Simulation summary

Compound, Space group, Functional, Result
CdMg3SeTe3, "P3m1, no. 156", HSE06, unit cell volume 257.8 Å³; number of atoms in the cell 8; volume per atom 32.22 Å³
BAl6N6Sb, "R3m, no. 160", PBEsol, conventional cell volume (hexagonal axes) 489.0 Å³; number of formula units Z 3
LaY2In3, "P4/mmm, no. 123", HSE06, conventional cell volume (Z = 1) 167.4 Å³; volume per atom 27.91 Å³
BaAgAuSb2, "P4/nmm, no. 129", r2SCAN+rVV10, volume of the unit cell (Z = 2) 266.0 Å³; volume per atom 26.60 Å³
Ca6Ag5Ga, "Cmmm, no. 65", r²SCAN, volume of the conventional unit cell 598.6 Å³; number of formula units Z 2
Ta5W2C7, R-3m, PET-OMat-S (machine-learned potential), "unit cell volume (hexagonal axes, Z = 3) 462.8 Å³; volume per atom 11.02 Å³"
ScW2B6, "R-3m, no. 166", r²SCAN, cell volume (hexagonal axes) 242.7 Å³; number of formula units Z 3
Ir4As4Te3Se, "R3, no. 146", r²SCAN, volume of the conventional unit cell (hexagonal axes) 698.4 Å³; number of formula units Z 3; volume per atom 19.40 Å³